{"compound": "RbInTe2", "space_group": "I4/mcm, tetragonal", "method": "r2SCAN and r2SCAN+rVV10", "electronic permittivity": 6.42, "ionic permittivity": 3.02, "refractive index": 2.53, "birefringence": 0.427, "reflectance below the gap": 0.188, "electronic polarisability [Å³ per formula unit]": 22.1}
{"compound": "AgBiP2S6", "space_group": "P-1, triclinic", "method": "r2SCAN and r2SCAN+rVV10", "electronic permittivity": 7.57, "ionic permittivity": 16.9, "refractive index": 2.75, "birefringence": 0.372, "reflectance below the gap": 0.218, "electronic polarisability [Å³ per formula unit]": 35.9}
{"compound": "Mg6MnSe8", "space_group": "Fm-3m, cubic", "method": "HSE06 hybrid DFT", "electronic permittivity": 7.23, "refractive index": 2.69, "birefringence": 0.000, "reflectance below the gap": 0.209, "electronic polarisability [Å³ per formula unit]": 51.6}
{"compound": "Ba2Gd(CO3)2F3", "space_group": "Pbcn, orthorhombic", "method": "r2SCAN and HSE06", "electronic permittivity": 2.67, "ionic permittivity": 6.01, "refractive index": 1.63, "birefringence": 0.039, "reflectance below the gap": 0.058, "electronic polarisability [Å³ per formula unit]": 16.8}
{"compound": "In2Te2S", "space_group": "I4_1md, tetragonal", "method": "r2SCAN and r2SCAN+rVV10", "electronic permittivity": 5.76, "ionic permittivity": 2.93, "refractive index": 2.40, "birefringence": 0.084, "reflectance below the gap": 0.170, "electronic polarisability [Å³ per formula unit]": 29.1}
{"compound": "Ga7AlP8", "space_group": "F-43m, cubic", "method": "HSE06 hybrid DFT", "electronic permittivity": 8.68, "refractive index": 2.95, "birefringence": 0.000, "reflectance below the gap": 0.243, "electronic polarisability [Å³ per formula unit]": 55.8}
{"compound": "MnF5", "space_group": "Pnma", "method": "r2SCAN+U+rVV10 and HSE06", "remark": "has imaginary modes", "electronic permittivity": 2.79, "refractive index": 1.67, "birefringence": 0.121, "reflectance below the gap": 0.063, "electronic polarisability [Å³ per formula unit]": 6.92, "highest polar longitudinal frequency [cm-1]": 803}
{"compound": "Ge3F8", "space_group": "P21/c", "method": "HSE06 hybrid DFT", "electronic permittivity": 2.66, "refractive index": 1.63, "birefringence": 0.061, "reflectance below the gap": 0.058, "electronic polarisability [Å³ per formula unit]": 12.2}